First-principles data

Calculations on monoclinic Zr3Hf3Y4O18 (space group Cm, monoclinic) with MS2 (remark: doubtful) yield a mean electron mass of 0.93 m_e.
Calculations on Rb2CdGeS4 (space group I-4) with DFT-HSE06 yield a mean electron mass of 0.36 m_e.
With HLE16, we obtain for rhombohedral Be2Cd3Se2Te3 (space group R3m, rhombohedral) a mean electron mass of 0.21 m_e.
With DFT-r2SCAN, we obtain for tetragonal Cr2PmNaO8 (space group I-4m2, tetragonal) a mean electron mass of 1.20 m_e.
Calculations on orthorhombic BiBa2KO5 (space group Immm, orthorhombic) with DFT-r2SCAN yield a mean electron mass of 0.76 m_e.
With DFT-r2SCAN, we obtain for rhombohedral Ca3SeO6 (space group R-3, rhombohedral) (remark: doubtful) a mean electron mass of 0.70 m_e.
Calculations on orthorhombic CrCeS3 (space group Pnma, orthorhombic) with DFT-r2SCAN yield a mean electron mass of 0.59 m_e.
With r2SCAN+rVV10, we obtain for RbK3Au2Sb2 (space group Pm) a mean electron mass of 0.36 m_e.